{"compound": "PbO₂ (lead(IV) oxide)", "space_group": "Pnma, orthorhombic", "system": "Ir_Pb, sublattice concentration 1/8", "method": "r2SCAN meta-GGA", "unit-cell parameter b [Å]": 3.498, "length of lattice vector c [Å]": 5.555, "avg. dopant–NN distance (7 neighbors) [Å]": 2.027, "relative variation of the volume per atom [%]": -0.688}